First-principles data

With DFT-r2SCAN, we obtain for orthorhombic SrCuCrS3 (space group Cmcm) a density of 4.43 g/cm³, an energy above competing phases of 48 meV/atom and a cohesive energy of 4.30 eV/atom.
In the lab, TiO2 (C2/m) shows a density of 3.73 g/cm³ (TiO2(B), monoclinic). In the lab, TiO2 (rutile, P42/mnm) shows a cohesive energy of 6.5805 eV per atom (0 K). Calculations on TiO2(B) (space group C2/m) with DFT-r2SCAN yield a density of 3.72 g/cm³ and a cohesive energy of 6.78 eV/atom.